Computed values

According to r²SCAN+rVV10, CoZn3Te4 (P-4m2) has a cell volume of 220.2 Å³ and a number of atoms in the cell of 8.
According to r²SCAN+D4, Ta4VO25As5 (P4/n) has a cell volume (Z = 2) of 840.0 Å³.
According to PBE+U, tiemannite (mercury selenide) has a cell volume (8 atoms) of 246.6 Å³.
According to DFT (LDA), mercury sulfide (HgS) (P6_3mc) has a cell volume of 198.3 Å³, a number of formula units Z of 4 and a volume per atom of 24.79 Å³.
According to DFT (r2SCAN), Sc5Zr5Ga6 (Amm2) has a cell volume (Z = 2) of 654.4 Å³.
At the MACE-MPA-0 (machine-learned potential) level, Pd5Ta (F-43m) shows a cell volume of 391.3 Å³ and a number of formula units Z of 4.
At the DFT (r2SCAN) level, AuCuPd2 (P3m1) shows a cell volume of 59.46 Å³ and a number of atoms in the cell of 4.
At the r²SCAN+rVV10 level, Al4Co3Ir (P4/mmm) shows a cell volume of 94.23 Å³ and a number of atoms in the cell of 8.
According to PET-MAD-S 1.6 (machine-learned potential), Sn2Ge11Si (R3m) has a cell volume (hexagonal axes) of 1024 Å³ and a number of atoms in the cell of 42.
According to DFT (r2SCAN), Pb3Ge5 (C222) has a cell volume (Z = 2) of 384.3 Å³.
According to DFT-PBEsol, Al6As5Sb (C222) has a cell volume of 573.7 Å³ and a number of atoms in the cell of 24.
At the DFT-PBEsol level, FeMn2 (C2/m) shows a cell volume of 121.6 Å³ and a number of formula units Z of 4.
At the DFT-PBEsol level, NbRh2 (I4/mmm) shows a cell volume (Z = 2) of 88.70 Å³.
At the MACE-MPA-0 (machine-learned potential) level, AlInP2 (P3m1) shows a cell volume of 376.6 Å³ and a number of formula units Z of 4.
At the DFT (LDA) level, Li3Sb (Fm-3m) shows a cell volume (Z = 4) of 259.9 Å³.
At the DFT (r2SCAN) level, Na3AlF6 (P21/c) shows a cell volume of 230.4 Å³ and a number of atoms in the cell of 20.
At the r²SCAN+rVV10 level, AsS3 (P321) shows a cell volume (8 atoms) of 230.2 Å³ and a volume per atom of 28.77 Å³.
According to hybrid DFT (HSE06), Pb6SeSTe4 (C2/m) has a cell volume of 773.5 Å³, a number of formula units Z of 2 and a volume per atom of 32.23 Å³.
According to DFT-PBE, cubic diamond (carbon) has a cell volume of 45.60 Å³, a number of atoms in the cell of 8 and a volume per atom of 5.700 Å³.
According to DFT (r2SCAN), Fe4Co3PtB4 (Amm2) has a cell volume (24 atoms) of 226.6 Å³ and a volume per atom of 9.441 Å³.
According to DFT-PBEsol, Mg4Cd2S5Se (P3m1) has a cell volume (12 atoms) of 286.3 Å³ and a volume per atom of 23.86 Å³.
At the PET-MAD-S 1.6 (machine-learned potential) level, boron arsenide (BAs) (P6_3/mmc) shows a cell volume (4 atoms) of 48.51 Å³.
At the hybrid DFT (HSE06) level, PtMgCuSb (F-43m) shows a cell volume of 270.3 Å³ and a number of formula units Z of 4.
At the HSEsol level, Zn2HgCd3TeSe5 (Cm) shows a cell volume (24 atoms) of 647.3 Å³.